Computed values

| formula | space group | method | remark | result |
|---|---|---|---|---|
| Ba$_2$AgAu$_6$Sn | C2/m | r2SCAN | - | hull distance 80 meV atom⁻¹; crystal binding energy relative to isolated atoms 3.56 eV per atom; density of states at the Fermi level 0.33 per eV per atom; bare Sommerfeld coefficient 7.8 mJ/(mol K²); crystallographic density D$_x$ 10.69 g/cm³; formation energy with SOC -0.476 eV per atom |
| La$_2$Au$_3$Zn$_2$ | Cmcm | r2SCAN | - | hull distance 15 meV atom⁻¹; crystal binding energy relative to isolated atoms 3.73 eV per atom; density of states at the Fermi level 0.60 per eV per atom; bare Sommerfeld coefficient 9.87 mJ/(mol K²); crystallographic density D$_x$ 10.5 g/cm³; formation energy with SOC -0.746 eV per atom |
| Y$_2$IrGe$_6$ | Cmce | r2SCAN | - | hull distance 0.0 meV atom⁻¹; crystal binding energy relative to isolated atoms 4.93 eV per atom; density of states at the Fermi level 0.21 per eV per atom; bare Sommerfeld coefficient 4.41 mJ/(mol K²); crystallographic density D$_x$ 7.51 g/cm³; formation energy with SOC -0.630 eV per atom |
| ScCo2Si2 | I4/mmm | PBEsol+DMFT | - | Sommerfeld constant 7.530 mJ/(mol K²) |
| HgBeTe2 | I-42d, tetragonal | first-order quasi-harmonic phonons in HSE06 (with r2SCAN's k-mesh correction) | - | mean linear thermal expansivity α$_V$/3 at room temperature from HSE06 9.3 ×10⁻⁶ K⁻¹; HSE06 average coefficient of linear thermal expansion between 300 and 1000 K 10.2 ×10⁻⁶ K⁻¹; HSE06-calculated mean Grüneisen constant at room temperature 1.01; HSE06 thermal pressure coefficient at room temperature 1.36 MPa/K; Reuss bulk modulus B$_R$ at room temperature (HSE06) 47.8 GPa; C$_p$(300 K) from HSE06 92.0 J/(mol K) |
| CrMnB | Fddd | r2SCAN | - | hull distance 59 meV atom⁻¹; crystal binding energy relative to isolated atoms 4.56 eV per atom; density of states at the Fermi level 0.77 per eV per atom; bare Sommerfeld coefficient 5.40 mJ/(mol K²); crystallographic density D$_x$ 6.98 g/cm³ |
| NdCoSi$_3$ | I4mm | r2SCAN | - | C$_V$ at 50 K 20.5 J/(mol K); C$_V$ at 100 K 57.0 J/(mol K); C$_V$ at 200 K 97.0 J/(mol K); C$_V$ at 298 K 110.5 J/(mol K); C$_V$ at 600 K 121.0 J/(mol K); C$_V$ at 1000 K 123.5 J/(mol K) |
| La$_3$Al$_4$Ge$_2$ | C2/m | r2SCAN | - | hull distance 7 meV atom⁻¹; crystal binding energy relative to isolated atoms 4.48 eV per atom; density of states at the Fermi level 0.33 per eV per atom; bare Sommerfeld coefficient 7.11 mJ/(mol K²); crystallographic density D$_x$ 5.09 g/cm³ |
| Ir$_2$TiAl | I4/mmm | r2SCAN | - | hull distance 0.0 meV atom⁻¹; crystal binding energy relative to isolated atoms 6.71 eV per atom; density of states at the Fermi level 0.22 per eV per atom; bare Sommerfeld coefficient 2.08 mJ/(mol K²); crystallographic density D$_x$ 13.39 g/cm³; formation energy with SOC -1.057 eV per atom |
| CaCu$_2$Sn$_2$ | C2/m | r2SCAN | - | entropy of lattice vibrations at 50 K 25.0 J/(mol K); entropy of lattice vibrations at 100 K 74.5 J/(mol K); entropy of lattice vibrations at 200 K 147.5 J/(mol K); entropy of lattice vibrations at 298 K 194.5 J/(mol K); entropy of lattice vibrations at 600 K 280.0 J/(mol K); entropy of lattice vibrations at 1000 K 343.5 J/(mol K) |
| Ca$_2$RhPd$_3$Ga$_4$ | P$\bar{4}$m2 | r2SCAN | - | hull distance 7 meV atom⁻¹; crystal binding energy relative to isolated atoms 4.10 eV per atom; density of states at the Fermi level 0.38 per eV per atom; bare Sommerfeld coefficient 8.9 mJ/(mol K²); crystallographic density D$_x$ 7.00 g/cm³ |
| glassy HfLaON (27.9 at.% Hf, 7.4 at.% La, 60.1 at.% O and 4.5 at.% N) | - | r2SCAN+rVV10 | a learned potential made the glass | vibrational entropy at 300 K 2.62 k_B per atom; zero-point vibrational energy (ZPVE) 63.7 meV atom⁻¹ |
| PtIrTe3 | R-3m | r2SCAN+rVV10, harmonic, at constant volume | - | harmonic vibrational heat capacity at 298 K calculated with r2SCAN 120.5 J/(mol K) |
| RhSn | C2/m | PBEsol+DMFT | - | Sommerfeld constant 1.308 mJ/(mol K²) |
| PtCuAl2 | Fm-3m | PET-OMAD-S (machine-learned potential) | - | lowest optical phonon frequency at Γ (imaginary shown as negative) 90.33 1/cm; average linear thermal expansion coefficient at room temperature 19.08 ×10⁻⁶ K⁻¹; Grüneisen parameter at room temperature 3.109; C$_p$(300 K) 97.16 J/(mol K); S_298.15 141.88 J/(mol K) |
| B20 RhSi | P213 | PBEsol | - | lowest optical phonon frequency at Γ (imaginary shown as negative) 116.7 1/cm; average linear thermal expansion coefficient at room temperature 8.772 ×10⁻⁶ K⁻¹; Grüneisen parameter at room temperature 2.270; C$_p$(300 K) 45.00 J/(mol K); S_298.15 50.20 J/(mol K) |